DFT results

PET-OMat-S (machine-learned potential) run on CoAgGaSb (Pmn2_1, orthorhombic) finished: cell volume = 140.9 Å³, number of atoms in the cell = 8
PET-OMat-S (machine-learned potential) run on YNiB2 (Amm2, orthorhombic) finished: cell volume (Z = 2) = 108.7 Å³